Simulation summary

crystal & space group & theory & E_hull [meV/atom] & cohesive energy of the solid [eV atom⁻¹] & ρ_calc [g/cm3] \\
\hline
LiSrP & P-6m2 & DFT (r2SCAN) & 89 & 3.32 & 3.09 \\